{"compound": "CaSc2O4", "space_group": "Fd-3m, No. 227", "system": "scandium-on-calcium antisite, at the allowed chemical potentials that minimize its formation energy", "method": "r2SCAN with HSE06 band edges", "remark": "further charges may be stable", "ΔE_f(q = +1) with the Fermi energy at the VBM [eV]": -4.62}
{"compound": "Zr6AgC4", "space_group": "Cmcm, No. 63", "method": "r²SCAN", "unscreened Drude ħω_p [eV]": 2.36, "minimum principal-axis bare plasma energy ħω_p,min [eV]": 1.63, "first (lowest) plasmon energy [eV]": 16.18, "solar energy absorption of an opaque layer [%]": 50, "luminous transmittance of a 10 nm thick film [%]": 34, "width of the energy range where the principal components of Re ε differ in sign [eV]": 0.00}
{"compound": "Pt3Al", "space_group": "P4/mbm", "system": "Sn substituting for Al, 1 in 8", "method": "GGA-PBEsol", "D(E) averaged from about 0.4 eV below to about 0.4 eV above E_F [states/eV per atom]": 0.531}
{"compound": "Ti5Ge2.25Si0.75", "space_group": "P63/mcm, No. 193", "system": "random-alloy phase", "method": "r²SCAN", "mean separation between nearest-neighbor titanium and germanium atoms [Å]": 2.68, "mean separation between nearest-neighbor titanium and silicon atoms [Å]": 2.65, "⟨d_NN(Ge–Ge)⟩ [Å]": 3.08, "mean separation between nearest-neighbor germanium and silicon atoms [Å]": 3.07, "⟨d_NN(Si–Si)⟩ [Å]": 3.03}
{"compound": "Pt(001)/Sr-terminated SrHfO3(010) stack", "method": "r2SCAN+rVV10", "interfacial separation [Å]": 2.38}
{"compound": "LiUI4Br2", "space_group": "C2/m", "method": "r2SCAN+rVV10", "Br 4p-band center vs. VBM (occupied states) [eV]": -2.18}
{"compound": "D03 Fe3Co", "space_group": "Fm-3m, No. 225", "system": "Pt at infinite dilution", "method": "r²SCAN", "remark": "it replaces Co", "heat of solution ΔH_sol at the solubility limit [eV]": 0.03, "volume change ΔV [Å³ per solute atom]": 6.6, "solute magnetic moment [μB]": 0.6}
{"compound": "BaNbO3", "space_group": "P63/mmc", "system": "holes", "method": "r2SCAN + SOC", "remark": "The undoped crystal's own electrons and holes change the coefficient by 10 μV/K or more up to 10¹⁹ per cm³ at 300 K, up to 10²⁰ at 600 K and up to 10²⁰ at 900 K, and the second set's often at heavier doping and lower temperature too. Those values hang on the gap, and on giving electrons and holes the same relaxation time. r2SCAN usually makes a gap too narrow. HSE06 gives these bands a gap of 0.84 eV", "S (900 K, doping 1e+20 cm⁻³) [μV/K]": 90, "S (900 K, doping 1e+21 cm⁻³) [μV/K]": 110}
{"compound": "Sr3LaB24", "space_group": "Cmmm, No. 65", "method": "r²SCAN", "luminous transmittance of a 10 nm thick film [%]": 70, "width of the energy range where the principal components of Re ε differ in sign [eV]": 0.00, "mean imaginary dielectric constant ε₂ due to interband transitions at wavelengths of 800 to 2500 nm": 1.5}
{"compound": "InB4O7", "space_group": "Pmn21", "system": "at 300 K", "method": "r²SCAN", "median v_g (heat carriers, highest-κ direction) [km s⁻¹]": 2.6, "median lifetime of heat-carrying phonons along the direction of highest thermal conductivity [ps]": 2.7}
{"compound": "Ba3Pt2Ga9", "space_group": "Immm", "method": "r²SCAN", "optical dielectric constant (real part, 633 nm)": -2.0, "imaginary permittivity ε″ at 633 nm": 22}
{"compound": "LaIO5", "space_group": "C2/c, No. 15", "method": "r²SCAN", "energy separation between the two highest valence bands [eV]": 0.04}
{"compound": "Gd6MoO12", "space_group": "R-3", "system": "(11-20) surface, ending in Gd over O, from the bulk band edges", "method": "r²SCAN", "surface ionization potential (IP) [eV]": 3.97}
{"compound": "monoclinic Li2FeSiO4", "space_group": "P21/c, No. 14", "method": "r2SCAN+U", "isochoric specific heat capacity (298 K) [J/g·K]": 0.841}
{"compound": "AgScHfS4", "space_group": "Imma, No. 74", "method": "r²SCAN", "shear modulus [GPa]": 26.5, "Young's modulus E [GPa]": 71.3, "Poisson's ratio": 0.34, "D_calc [g/cm3]": 4.98, "B [GPa]": 76.4, "elastic anisotropy index Aᵁ": 0.66}
{"compound": "Hg4ZnS3Se2", "space_group": "R3m, No. 160", "method": "PET-OMAD-S (machine-learned potential)", "remark": "without LO-TO splitting", "highest Γ-point phonon frequency [cm-1]": 308}
{"compound": "HfIr6Zn5", "space_group": "Cmmm, No. 65", "method": "r²SCAN", "mean Bader basin volume V_Bader of Hf [Å^3]": 10.9, "mean Bader basin volume V_Bader of Ir [Å^3]": 18.3, "mean Bader basin volume V_Bader of Zn [Å^3]": 9.8}
{"compound": "LiAgAl2Te4", "space_group": "I-4, No. 82", "method": "mBJ", "CBM effective mass [m_0]": 0.25}
{"compound": "Na2PoO2(OH)4", "space_group": "C2/c, No. 15", "method": "r2SCAN+rVV10", "electron effective mass along a [m_0]": 0.65, "effective electron mass along c* [m_0]": 0.68, "electron effective mass along b [m_0]": 0.71}
{"compound": "Fr4BiAsSb4", "space_group": "Fmm2, No. 42", "method": "r2SCAN+SOC", "calculated energy gap [eV]": 0.48}
{"compound": "BaSi4O9", "space_group": "P-6c2", "method": "r²SCAN", "elastic constant C11 [GPa]": 247, "elastic constant C12 [GPa]": 77.5, "elastic constant C13 [GPa]": 94.9, "elastic constant C33 [GPa]": 308, "elastic constant C44 [GPa]": 73.9}
{"compound": "β-Er2Si2O7", "system": "(110)-oriented surface, film 5.3 angstroms in thickness", "method": "rigid-ion Morse (force field)", "surface energy per unit area [J m⁻²]": 1.32}
{"compound": "Ni2FeS4", "space_group": "Fd-3m, No. 227", "method": "r²SCAN", "spontaneous magnetization [T]": 0.19, "spin polarization at E_F [%]": -58}
{"compound": "Y4Ni3ZrO14", "space_group": "R-3m, No. 166", "system": "temperature: 300, grain: 50, mass of: Y, mass: 44.0", "method": "Boltzmann equation in PET-MAD, on a structure that the potential relaxed and DFT didn't, with Y's mass set to 44", "average κ_L at room temperature (MLIP, BTE, one element's mass modified) [W/m-K]": 4.47, "largest principal value of the MLIP-BTE lattice thermal conductivity tensor at room temperature after mass substitution on one element [W/m-K]": 4.56, "lowest directional κ_L at room temperature from the phonon Boltzmann transport equation using a machine-learning interatomic potential, with one element's mass modified [W/m-K]": 4.42, "κ_L,max/κ_L,min at room temperature with the mass of one element altered (MLIP, BTE)": 1.03, "MLIP-BTE mean phonon thermal conductivity κ_ph at room temperature with no isotopic disorder and the atomic mass of one element replaced [W/m-K]": 4.48, "phonon ⟨Γ/ω⟩ at room temperature (MLIP, BTE, modified mass for one element) [%]": 4.12}
{"compound": "V3Te", "space_group": "Pm-3n, No. 223", "system": "(100)-oriented surface", "method": "r²SCAN", "surface energy per unit area [J m⁻²]": 1.95}
{"compound": "VCuGe2", "space_group": "P4/nmm, No. 129", "method": "r²SCAN", "Im ε_inter at ħω = 3 eV": 19, "Im ε_inter at ħω = 5 eV": 12}
{"compound": "double perovskite Ba2CaTeO6", "system": "antimony-on-tellurium substitution, at the allowed chemical potentials that minimize its formation energy", "method": "r2SCAN with HSE06 band edges", "formation energy for E_F in the middle of the band gap [eV]": -1.07}
{"compound": "SrPd2SiAs", "space_group": "I4mm, No. 107", "method": "MS1", "cell volume per atom [Å³/atom]": 18.9}
{"compound": "Ni2Ru3Ir6", "space_group": "P-1", "method": "r²SCAN", "cell volume per atom [Å³/atom]": 13.4}
{"compound": "ScPuF6", "space_group": "Fm-3m, No. 225", "method": "r2SCAN+U", "E above hull [meV atom⁻¹]": 99, "D_calc [g/cm3]": 4.16}
{"compound": "Be3Au gate electrode on amorphous HfO2", "method": "r2SCAN with HSE06 band edges", "remark": "a learned potential made the glass; doubtful", "barrier height Φ_Bp [eV]": 4.291}
{"compound": "CaMoF6", "space_group": "R-3", "method": "r2SCAN+U and HSE06", "ω_LO,max [cm-1]": 663}